Simulation summary

r2SCAN meta-GGA run on monoclinic ordered Mg0.75Zn0.25O(11-1) slab (space group No. 8), outermost layer MgZnO2, subsurface Mg2O2, from the bulk band edges finished: surface ionization energy = 6.2 eV
r2SCAN+rVV10 run on orthorhombic Au2 Ca1(112) slab (space group No. 74) finished: surface energy = 1.0 J/m2
r2SCAN meta-GGA run on ZrCo2Ni (space group Cmcm) finished: resistivity times mean free path along worst axis = 36.7 ×10⁻¹⁶ Ω m²
r2SCAN+rVV10 with HSE06 band edges run on monoclinic Al1 Ga1 Te3 (space group No. 9), N incorporated on the Te sublattice (N_Te), site 4a at 0.36 0.42 0.62, in the growth that favours it most finished: formation energy with Fermi level in mid gap = 2.18 eV
DFT (PBEsol) run on tetragonal Sn1 Ti2 V1 (space group No. 123) finished: bulk modulus = 135 GPa
vdW-DF-C09 run on trigonal Hf1 Se10 W4 (space group No. 164) finished: calculated band gap = 0.0 eV
r2SCAN meta-GGA run on trigonal La1 O6 Sb1 Sn1 (space group No. 149) (remark: signs depend on the cell's orientation) finished: ions' part of the Pockels coefficient (r22) = 0.42 pm/V, ions' part of the Pockels coefficient (r41) = -0.20 pm/V
DFT (PBEsol) run on monoclinic ordered CaMg5Al0.5Ga1.5 (space group No. 5) finished: formation energy = -0.2 eV/atom